Simulation summary

* tetragonal BaPbCl2F2 (#129): r2SCAN+rVV10 cell volume (12 atoms) 257.4 Å³
* Mg2CuZnO4 (P4/mmm): LDA cell volume (8 atoms) 73.79 Å³, volume per atom 9.223 Å³
* orthorhombic C3Se2 (#64): rev-vdW-DF2 cell volume (20 atoms) 446.5 Å³
* CrMn (Imma): r²SCAN cell volume 114.0 Å³, number of formula units Z 4
* Cd3N2 (P-3m1): GGA-PBEsol cell volume (Z = 1) 74.17 Å³
* trigonal ordered Ga0.75Al0.25As (#156): SevenNet-0 (machine-learned potential) cell volume 190.0 Å³, number of atoms in the cell 8
* orthorhombic Cr5Fe3 (#65): r²SCAN (remark: doubtful) cell volume 197.0 Å³, number of formula units Z 2
* trigonal NbMo2 (#164): r²SCAN cell volume 48.94 Å³, number of formula units Z 1, volume per atom 16.31 Å³
* orthorhombic ReCoB (#62): GGA-PBE cell volume (12 atoms) 119.9 Å³
* monoclinic Au2Ag5 (#12): HSE cell volume (Z = 2) 246.8 Å³
* monoclinic CaCdZnTe2Se (#5): PET-OMat-S+D3(BJ) (machine-learned potential) cell volume (Z = 4) 780.4 Å³
* monoclinic RaPd(SeO3)2 (#15): r²SCAN cell volume (Z = 4) 718.8 Å³